Crystal & Space group & Method & Cell volume [Å³] & Number of formula units Z & Volume per atom [Å³] \\
\hline
Zr₂TiTe₆ & C2/m & r2SCAN+rVV10 & 535.9 & 2 & 29.77 \\